Formula & Space group & Theory & r2SCAN-calculated gap including spin-orbit effects [eV] \\
\hline
TlCu2Br3 & Cmcm & r²SCAN + spin-orbit coupling & 1.91 \\
triclinic Ag3Li3P2S8 & P1 & r²SCAN + spin-orbit coupling & 2.55 \\